Computed values

formula, symmetry, system, functional, magnetic moment per atom [μB per atom]
ScFe4Ga, "F-43m, cubic", moments at tetrahedral angles, PBEsol, 0.00
YRu3B2, P6/mmm, -, r2SCAN, 0.00